With r²SCAN, we obtain for tetragonal Ru2TaGe (#139) an energy of formation of -0.36 eV/atom. Calculations on tetragonal ScHfIr2 (#139) with r²SCAN yield an energy of formation of -1.07 eV/atom. Calculations on rhombohedral potassium hexafluoroarsenate(V) (#148) with r²SCAN yield an energy of formation of -2.65 eV/atom. With r²SCAN, we obtain for monoclinic Na2LaBiTe3S (#6) an energy of formation of -1.24 eV/atom.